Computed values

r2SCAN gives Cs₄NaU₃O₁₂ [Im3̄m, #229] a net spin moment (with spin-orbit coupling) of 0.00 μB per formula unit.
r2SCAN+rVV10 gives Mn₃AlTe₆ [Pm, #6] a net spin moment (with spin-orbit coupling) of 12.10 μB per formula unit.